Calculated properties

According to GGA-PBEsol, Mn3FeAl6 [No. 38] has a mean distance from Mn to its 8 nearest neighbours of 2.504 Å.